Simulation summary

Q: What does r2SCAN+rVV10 give for In2AsN (I4/mcm)?
A: The cell volume V (16 atoms) is 314.7 Å³ and the volume per atom is 19.67 Å³.

Q: What does PBEsol give for ordered Ta₀.₇₅Nb₀.₂₅W (I4mm)?
A: The unit-cell volume (16 atoms) is 264.6 Å³.